Calculated properties

compound & space group & case & theory & remark & highest-frequency Γ mode without LO–TO splitting [cm^-1] \\
\hline
GdIr$_2$Ga$_2$ & I4/mmm & uniaxially strained by +2% along [001] & HSE06 & without LO-TO splitting & 258 \\
Ag3NbTe2Se2 & Cmm2 & - & r2SCAN+rVV10 & without LO-TO splitting & 284 \\
RbMgSbCl$_6$ & P312 & - & r²SCAN & without LO-TO splitting & 292 \\
BaAg2ZnSb & Imm2 & - & GGA-PBEsol & without LO-TO splitting & 183 \\